First-principles data

At the GGA-PBEsol level, rhombohedral SrSiF (space group #166) shows a cell volume V (hexagonal axes, Z = 6) of 353.0 Å³.